First-principles data

WAl5 (space group P6322); EAM (force field); unit cell volume 202.6 Å³; number of formula units Z 2; volume per atom 16.89 Å³
MnLiI$_{4}$ (space group P2/m); r2SCAN+rVV10; unit cell volume (Z = 1) 191.2 Å³
HfTa2WSi2 (space group Fmm2); HSE06 hybrid DFT; unit cell volume 386.6 Å³; number of formula units Z 4
Nb$_{2}$Ta$_{3}$TiN$_{6}$ (space group R32); optB86b-vdW; cell volume (hexagonal axes) 376.0 Å³; number of atoms in the cell 36
PtSTe (space group F-43m); PW91; unit cell volume 1245 Å³; number of formula units Z 16
AlZn$_{2}$CuZr$_{2}$ (space group C2/m); DFT (PBEsol); cell volume V (12 atoms) 191.8 Å³; volume per atom 15.98 Å³
Ca$_{2}$SrBaF$_{8}$ (space group P2/m); DFT (PBE); cell volume (12 atoms) 192.5 Å³; volume per atom 16.04 Å³
Al$_{2}$Mn$_{3}$Si (space group C2/m); r2SCAN meta-GGA; volume of the unit cell (12 atoms) 158.5 Å³
cotunnite-type CaH$_{2}$; TPSS; unit cell volume (12 atoms) 139.6 Å³
SnMg$_{2}$GeAs$_{4}$ (space group I-4); DFT-LDA; volume of the conventional unit cell 405.8 Å³; number of atoms in the cell 16
Ti4Nb4Rh (space group I4/mmm); DFT (PBEsol); unit-cell volume (18 atoms) 294.4 Å³; volume per atom 16.36 Å³
GaKSe$_{2}$ (space group I-42d); vdW-DF3-opt1; unit cell volume 445.6 Å³; number of formula units Z 4; volume per atom 27.85 Å³
YCuMgSe3 (space group Cmcm); r2SCAN meta-GGA; unit cell volume (Z = 4) 525.1 Å³
HfSSe (space group P2/m); PBE+D3(BJ); unit cell volume (Z = 2) 137.7 Å³
Hg$_{3}$Cd$_{5}$S$_{8}$ (space group P3m1); PET-OMat-S+D3(BJ) (machine-learned potential); conventional cell volume 408.1 Å³; number of formula units Z 1
Sn$_{4}$As$_{3}$S (space group Cmmm); r2SCAN meta-GGA; cell volume 381.3 Å³; number of formula units Z 2
B2 CoFe (space group Pm-3m); DFT (PBE); unit cell volume 23.02 Å³; number of atoms in the cell 2
UB2C (space group R-3m); r2SCAN meta-GGA; unit cell volume (hexagonal axes) 407.2 Å³; number of atoms in the cell 36; volume per atom 11.31 Å³
Zr$_{5}$Ge$_{3}$ (space group P6$_{3}$/mcm); optB86b-vdW; unit cell volume (16 atoms) 313.6 Å³
Ba5Sr2O5(O2)2 (space group I4/mmm); r2SCAN meta-GGA; volume of the conventional unit cell 602.2 Å³; number of atoms in the cell 32
SnO$_{2}$ (space group I-42d); PET-MAD-S 1.6+D3(BJ) (machine-learned potential); volume of the conventional unit cell 250.9 Å³; number of formula units Z 4
TiHf$_{5}$N$_{5}$ (space group C2/m); r2SCAN meta-GGA; unit cell volume 269.5 Å³; number of formula units Z 2
AlIn$_{2}$Se$_{4}$ (space group I-4); PET-OMat-S (machine-learned potential); volume of the unit cell (Z = 2) 427.3 Å³
SnHg$_{2}$SiAs$_{4}$ (space group I-42m); r2SCAN meta-GGA; conventional cell volume 421.0 Å³; number of formula units Z 2; volume per atom 26.31 Å³